Simulation summary

[r2SCAN+rVV10] CuNi(CN)4 (Cmcm): volume of the conventional unit cell (40 atoms) = 578.8 Å³
[DFT-r2SCAN] Ba2MgSe2I2 (I4/mmm): volume of the conventional unit cell (14 atoms) = 486.1 Å³, volume per atom = 34.72 Å³
[DFT-r2SCAN] ThZr5N5 (C2/m): volume of the conventional unit cell = 314.4 Å³, number of atoms in the cell = 22, volume per atom = 14.29 Å³
[SevenNet-l3i5 (machine-learned potential)] Ni2AuCuSn4 (P2/m): volume of the conventional unit cell (8 atoms) = 154.8 Å³, volume per atom = 19.35 Å³
[DFT-r2SCAN] ScZn2Sn (P4/mmm): volume of the conventional unit cell = 72.96 Å³, number of atoms in the cell = 4
[DFT-r2SCAN] AgAuZn2 (Fm-3m): volume of the conventional unit cell (Z = 4) = 248.0 Å³
[PET-OMat-S (machine-learned potential)] Ag5Zn2 (P-1): volume of the conventional unit cell (7 atoms) = 118.9 Å³, volume per atom = 16.98 Å³
[DFT-r2SCAN] LaAu2Si2 (I4/mmm): volume of the conventional unit cell (Z = 2) = 195.9 Å³, volume per atom = 19.59 Å³
[DFT-r2SCAN] Ca3Hf2ZrAs6 (C2/m): volume of the conventional unit cell (Z = 2) = 548.6 Å³
[DFT (LDA)] CuFeSeTe (Pmm2): volume of the conventional unit cell (4 atoms) = 81.73 Å³, volume per atom = 20.43 Å³
[DFT-PBE] InCu2Sb (P-6m2): volume of the conventional unit cell = 76.95 Å³, number of atoms in the cell = 4, volume per atom = 19.24 Å³
[DFT (LDA)] Na3BrF2 (P-3m1): volume of the conventional unit cell = 92.80 Å³, number of formula units Z = 1
[r2SCAN+rVV10] Nb5VTe4 (P4/mmm): volume of the conventional unit cell (10 atoms) = 220.8 Å³
[DFT-r2SCAN] SrH2Te2O8 (P21/c): volume of the conventional unit cell = 634.4 Å³, number of formula units Z = 4
[DFT-r2SCAN] Hf2MoSi2 (P4/mbm): volume of the conventional unit cell (Z = 2) = 165.9 Å³, volume per atom = 16.59 Å³
[HSE12s] LaRuIrB2 (I-4m2): volume of the conventional unit cell = 156.6 Å³, number of formula units Z = 2, volume per atom = 15.66 Å³
[DFT-r2SCAN] Sc6SbSe3 (P21/m): volume of the conventional unit cell (20 atoms) = 447.4 Å³, volume per atom = 22.37 Å³
[DFT-r2SCAN] Li5NBr2 (Immm): volume of the conventional unit cell = 274.7 Å³, number of atoms in the cell = 16
[SevenNet-0 (machine-learned potential)] Au2Se3 (Fdd2) (remark: doubtful: it relaxed to a cell whose proportions differ from the given one's by over 8%): volume of the conventional unit cell = 1043 Å³, number of formula units Z = 8, volume per atom = 26.07 Å³
[DFT-PBEsol] Mg2Hg2S3Te (Pmmm): volume of the conventional unit cell = 170.0 Å³, number of atoms in the cell = 8
[DFT-r2SCAN] SrCu2O2 (I-42d): volume of the conventional unit cell (20 atoms) = 345.0 Å³, volume per atom = 17.25 Å³
[DFT-PBE] ScY2AlO6 (P-6m2): volume of the conventional unit cell = 128.9 Å³, number of formula units Z = 1, volume per atom = 12.89 Å³
[DFT-PBEsol] Ca2PdIn (P4/mmm): volume of the conventional unit cell = 95.92 Å³, number of atoms in the cell = 4
[DFT-PBEsol] ZrRuAl2 (F-43m): volume of the conventional unit cell (Z = 4) = 250.5 Å³
[DFT-r2SCAN] LiTbW2O8 (P2/c): volume of the conventional unit cell = 291.6 Å³, number of formula units Z = 2
[r2SCAN+rVV10] Fe2VSe4 (C2/m): volume of the conventional unit cell = 267.8 Å³, number of atoms in the cell = 14
[WC] MgHgS2 (R-3m): volume of the conventional unit cell (hexagonal axes) = 285.7 Å³, number of formula units Z = 3
[MEAM (force field)] Ni2MnFe (P4/mmm) (remark: doubtful: it relaxed to a cell whose proportions differ from the given one's by over 8%): volume of the conventional unit cell = 46.37 Å³, number of formula units Z = 1
[r2SCAN+rVV10] Rb2U3S6 (C2/m): volume of the conventional unit cell (22 atoms) = 673.6 Å³
[DFT-r2SCAN] Hf3V2O8 (P2/c): volume of the conventional unit cell (Z = 2) = 304.2 Å³
[DFT-PBE] WC-type TaC (P-6m2): volume of the conventional unit cell = 23.21 Å³, number of atoms in the cell = 2
[DFT-r2SCAN] MgSO4 (I-4): volume of the conventional unit cell (Z = 2) = 203.6 Å³